Computed values

cubic Tl2NiInF6 (space group Fm-3m) by HSE06 => max. abs. magnetic moment per Ni atom (within atomic spheres) 1.70 Bohr magnetons, max. abs. magnetic moment per In atom (within atomic spheres) 0.18 Bohr magnetons
TaN(11-20) (P-6m2)/orthorhombic BaAg2(011) by r2SCAN+rVV10 => interface separation energy 1.70 J/m2, shortest distance across the interface 2.78 Å, work function difference (TaN minus BaAg2) 2.29 eV
orthorhombic Ba2CeS4 (space group Pbam) by HSE06 => calculated min. direct gap 2.38 eV, calculated E_g^SOC 2.25 eV, calculated lowest direct energy gap with spin–orbit effects 2.32 eV
tetragonal La4TiN5 (space group I4) by r²SCAN => number of electrons in occupied 5d states per La atom 1.5, occupied La 5d band centre relative to E_F -2.98 eV, number of electrons in occupied 4f states per La atom 0.2, occupied La 4f band centre relative to E_F -2.52 eV, number of electrons in occupied 3d states per Ti atom 2.2, occupied Ti 3d band centre relative to E_F -3.27 eV
monoclinic Fe2F5·2H2O (space group C2/c) by r2SCAN+U shifted to the HSE06 gap => static index of refraction (electronic only) 1.57, high-frequency dielectric constant 2.45, RI at 589 nm 1.54, optical anisotropy Δn in the long-wavelength limit 0.050, refractive-index anisotropy at 589 nm 0.074, direct absorption onset at α = 1 μm⁻¹ 1.45 eV
tetragonal Ta2W3Si10 (space group I4/mmm), (107) surface plane by r2SCAN+rVV10 => surface energy 2.60 J/m2
tetragonal MgGa14N16Po (space group I4/mmm), NSP calculation by r2SCANh => volume 9.8 Å³ per atom
HgZn4S3Te2 (space group R3m) by HSE06 => calculated minimum direct band gap 0.950 eV